First-principles data

| compound | symmetry | method | m_orb(Mn) for M ∥ [0.43 0 1] [Bohr magnetons] | m_orb(Ru) for M ∥ [0.43 0 1] [Bohr magnetons] | m_orb(Cl) for M ∥ [0.43 0 1] [Bohr magnetons] | μ_orb of Mn (spins ∥ [120]) [Bohr magnetons] | μ_orb of Ru (spins ∥ [120]) [Bohr magnetons] | μ_orb of Cl (spins ∥ [120]) [Bohr magnetons] |
|---|---|---|---|---|---|---|---|---|
| RbMnRuCl6 | P312 | r2SCAN + SOC | 0.003 | 0.115 | -0.003 | 0.003 | 0.119 | -0.002 |